DFT results

Task: estimate the SevenNet-l3i5 (machine-learned potential) result for NiAs-type chromium monoantimonide [#194].
Answer: unit cell volume 81.94 Å³, number of atoms in the cell 4 and volume per atom 20.48 Å³

Q: What does SevenNet-0 (machine-learned potential) give for Ruddlesden-Popper Sr$_3$Fe$_2$O$_6$ (remark: not the ground state)?
A: The unit cell volume (22 atoms) is 316.0 Å³.

Q: What does DFT (r2SCAN) give for orthorhombic K$_2$PdSe$_2$ [#71]?
A: The unit cell volume (Z = 2) is 271.1 Å³.

Task: estimate the r²SCAN+D3(BJ) result for hexagonal CdHOBr [#186].
Answer: unit cell volume (8 atoms) 128.4 Å³

Task: estimate the DFT (PBE) result for trigonal barium metaantimonate (BaSb$_2$O$_6$) [#162].
Answer: unit cell volume 148.2 Å³ and number of atoms in the cell 9

Task: estimate the SevenNet-0 (machine-learned potential) result for tetragonal magnesium metatitanate (MgTiO$_3$) [#87].
Answer: unit cell volume (Z = 8) 569.8 Å³

Task: estimate the hybrid DFT (HSE06) result for tetragonal CaIr$_2$SiSn [#107].
Answer: unit cell volume (10 atoms) 189.0 Å³

Q: What does DFT (PBEsol) give for rhombohedral CaZnAsH [#166]?
A: The unit cell volume (hexagonal axes) is 417.0 Å³ and the number of formula units Z is 6.

Q: What does r²SCAN+U give for monoclinic CuTi$_2$O$_5$ [#15]?
A: The unit cell volume is 339.8 Å³ and the number of formula units Z is 4.

Task: estimate the DFT (r2SCAN) result for orthorhombic Mg$_7$Pd$_2$In$_2$ [#71].
Answer: unit cell volume (Z = 2) 441.8 Å³ and volume per atom 20.08 Å³

Q: What does PET-OMAD-S (machine-learned potential) give for rhombohedral CsRbF$_2$ [#166]?
A: The unit cell volume (hexagonal axes) is 289.8 Å³, the number of formula units Z is 3 and the volume per atom is 24.15 Å³.

Q: What does DFT-LDA give for NaBC [P-6m2]?
A: The unit cell volume is 27.48 Å³ and the number of atoms in the cell is 3.